Q: What does r²SCAN+U give for brownmillerite-type Sr<sub>2</sub>Fe<sub>2</sub>O<sub>5</sub> [Ima2, No. 46]?
A: The √⟨u²⟩ per Cartesian component for Sr at 0 K is 0.040 Å, the √⟨u²⟩ per Cartesian component for Fe at 0 K is 0.041 Å and the √⟨u²⟩ per Cartesian component for O at 0 K is 0.059 Å.